First-principles data

According to r2SCAN+rVV10, Im-3m W(110) on Pca21 ZrO2(110), fit 2 has a shortest film–substrate distance of 2.01 angstrom and an interface dipole potential of 2.16 eV. At the HSE06 with spin–orbit coupling level, antifluorite Mg2Ge (Fm-3m) shows an intrinsic σ/τ at room temperature of 0.00044 ×10¹⁸ per Ω m s, an intrinsic σ/τ at 600 K of 0.10 ×10¹⁸ per Ω m s and an intrinsic σ/τ at 900 K of 0.86 ×10¹⁸ per Ω m s. At the PET-MAD-S 1.6 (machine-learned potential) level, MoSi6VW (Fmm2) shows a wavenumber of the lowest-lying optical phonon at the Brillouin zone centre (negative if imaginary) of 153.4 cm⁻¹. At the r²SCAN level, BaMg2NiGa (P4/mmm) shows an electric field gradient V_zz at Ga of -14.4 ×10²¹ V/m², a η of the EFG at Ga of 0.00, a magnitude of C_Q(Ga) of 59.6 MHz and a highest NQR transition frequency for Ga of 29.8 MHz. According to HSE06, CoInZnZr (F-43m) has an electronic density of states near the Fermi level (within about 0.4 eV) of 0.262 states/eV per atom. According to HSE06, CsCmMo2O8 (Pccm) has a calculated band gap E_g of 4.93 eV. At the SCAN+rVV10 level, AsIn2Sb (P4/mmm) shows an electronic density of states near the Fermi level (within about 0.4 eV) of 0.527 states/eV per atom and an alloy formation enthalpy from the Fm-3m parent compounds InAs and InSb of 43.80 meV per atom. According to r2SCAN+rVV10, BiP2S7Tl2 (C2/c) has a hull distance of 0.0 meV per atom, an atomisation energy per atom of 3.46 eV/atom, a D_calc of 4.93 g/cm³ and a formation energy with SOC of -0.412 eV/atom. At the r²SCAN level, Ge4Pd2Sc3 (C2/m) shows an interband imaginary permittivity ε″ at 0.5 eV of 42, an interband imaginary permittivity ε″ at 0.75 eV of 29, an interband imaginary permittivity ε″ at 1 eV of 26, an interband imaginary permittivity ε″ at 1.25 eV of 23, an interband imaginary permittivity ε″ at 1.5 eV of 21 and an interband imaginary permittivity ε″ at 2 eV of 21. At the r²SCAN level, Co3RhZr4 (Pm) shows a density of electronic states at ε_F of 0.54 per eV per atom. According to HSE06, H2LaLuO2S2 (Pm) has an avg. NN distance at the La site (3 neighbors) of 2.491 angstrom. According to r²SCAN, K2O2 (Cmce) has a hull distance of 0.0 meV per atom, an atomisation energy per atom of 3.03 eV/atom and a D_calc of 2.44 g/cm³. In experiments on it, the density is 2.4 g/cm³.